| Compound | Symmetry | Functional | Unit cell volume (10 atoms) [Å³] | Volume per atom [Å³] |
|---|---|---|---|---|
| La2HgC2 | I4/mmm | GGA-PBEsol | 201.7 | 20.17 |